Computed values

formula, symmetry, method, CV(298 K) from r2SCAN harmonic phonons [J/(mol K)]
Sc2ZrN3, Immm, "r²SCAN, harmonic, at constant volume", 113.4